Calculated properties

Q: What does HSE06 give for the (010) surface of Hf2ZrIrAu2Al3 (space group No. 38) (t_film = 17.5 Å) (remark: doubtful: it includes the strain energy of another functional's geometry)?
A: The γ_surf is 1.99 J/m2.